Simulation summary

tetragonal La$_2$Pt$_4$ZnGa$_3$ (space group P$\bar{4}$m2) was studied in r²SCAN, where its avg. Bader charge (La) equals 1.67 e, its avg. Bader charge (Pt) equals -1.23 e, its avg. Bader charge (Zn) equals 0.32 e and its avg. Bader charge (Ga) equals 0.42 e.

A substitutional F impurity at the N site in CuAu-ordered Ga$_{0.5}$Al$_{0.5}$N (space group P$\bar{4}$m2) was studied in r2SCAN, against HSE06's band edges, where its donor ionisation energy (E$_C$ − E$_D$) equals 1.48 eV and its energy depth of the deepest F-related level equals 1.48 eV.

Within r2SCAN+rVV10, Zr$_{0.61}$Si$_{0.39}$O$_2$ glass (remark: a learned potential made the glass; this method failed its lab check; its conductivities tend to be low) is found to have an Allen-Feldman thermal conductivity at 100 K of 0.425 W m⁻¹ K⁻¹, an Allen-Feldman thermal conductivity at 150 K of 0.589 W m⁻¹ K⁻¹, an Allen-Feldman thermal conductivity at 200 K of 0.705 W m⁻¹ K⁻¹, an Allen-Feldman thermal conductivity at 250 K of 0.787 W m⁻¹ K⁻¹, an Allen-Feldman thermal conductivity at 400 K of 0.927 W m⁻¹ K⁻¹ and an Allen-Feldman thermal conductivity at 500 K of 0.973 W m⁻¹ K⁻¹.

cubic TiFe$_4$Ir (space group F$\bar{4}$3m) (+1.2% [001] uniaxial strain) was studied in GGA-PBEsol, where its total magnetic moment per atom equals 1.1 μ_B/atom.

Within r²SCAN, Ca4H5F3 (space group P-43m) is found to have a hole eff. mass (directional harmonic avg.) of 1.528 m_0, a polycrystalline shear modulus in the Voigt-Reuss-Hill approximation of 38.19 GPa, a VRH Young's modulus of 94.75 GPa, a Γ-point frequency of the computational cell's topmost phonon branch of 1058 cm^-1, an excess enthalpy over a mechanical mixture of Fm$\bar{3}$m CaF$_2$ and Fm$\bar{3}$m CaH$_2$ of 5.317 meV atom⁻¹ and a Poisson's ratio (Hill) of 0.241.

Within GGA-PBEsol, tetragonal MgZrRuRh (space group P4mm) is found to have a density of states N(E) averaged over approximately E$_F$ ± 0.4 eV of 0.489 states/eV per atom.

Cs2NaAsO4 (space group P21/m) (at T = 300 K) was studied in r²SCAN, where its median free path of the heat carriers equals 13 nm, its κ-weighted median phonon speed equals 1.8 km s⁻¹ and its median τ$_{ph}$ (heat carriers) equals 6.5 ps.

Within r²SCAN, Y3PdGa3 (space group C2/m) is found to have a plasma energy ħω_p of 2.55 eV, a √⟨v_F²⟩ of 3.33 ×10⁵ m/s, a ρ$_0$ × λ of 27.8 ×10⁻¹⁶ Ω m², a smallest principal plasma frequency of 1.52 eV, a largest principal value of ω$_p$ of 3.53 eV and a ρλ along the most favorable axis of 15.7 ×10⁻¹⁶ Ω m².

Within r²SCAN, tetragonal In$_2$IrO$_6$ (space group P4$_2$/mnm) is found to have a critical temperature for antiferromagnetic order of 41 K, a mean-field ordering temperature of 97 K, a Curie–Weiss temperature of -49 K, a spin-wave bandwidth of 61 meV and a largest spin-wave velocity of 31 km s⁻¹.

Within r²SCAN, triclinic BaCa$_2$AgF$_8$ (space group P$\bar{1}$) is found to have an incompressibility of 59 GPa.

Within r2SCAN+rVV10, Ba2Pd2Ga (space group R-3m) is found to have a total magnetic moment per atom of 0.1 μ_B/atom.

Within GGA-PBEsol, rhombohedral SrLu$_2$HfO$_6$ (space group R$\bar{3}$) is found to have a hole eff. mass (directional harmonic avg.) of 3.148 m_0, a polycrystalline shear modulus in the Voigt-Reuss-Hill approximation of 64.86 GPa, a VRH Young's modulus of 165.9 GPa, an elastic modulus C$_{11}$ of 246.3 GPa and an elastic modulus C$_{12}$ of 103.4 GPa.

Co2FeF6 (space group C2/m) was studied in r2SCAN+U, where its second-order elastic constant C$_{44}$ equals 38.9 GPa, its second-order elastic constant C$_{55}$ equals 44.8 GPa, its second-order elastic constant C$_{66}$ equals 28.9 GPa, its second-order elastic constant C$_{15}$ equals 8.1 GPa, its second-order elastic constant C$_{25}$ equals -0.4 GPa and its second-order elastic constant C$_{35}$ equals 0.9 GPa.

Within r2SCAN with HSE06 band edges, a film of AlBa on HfO$_2$ (remark: a learned potential made the glass; doubtful) is found to have a Schottky barrier Φ$_p$ of 4.631 eV.

Within r2SCAN+rVV10 with HSE06 band edges, Cu$_2$SnS$_3$(010) deposited on InAs(110) is found to have a valence band offset (Cu$_2$SnS$_3$ relative to InAs) of 0.30 eV and a conduction band offset (Cu$_2$SnS$_3$ relative to InAs) of 0.62 eV.

Na3Cr3USe8 (space group R-3m, #166) was studied in r²SCAN, where its effective mass of electrons in the (001) plane equals 0.82 m_0 and its electron effective mass along c equals 2.3 m_0.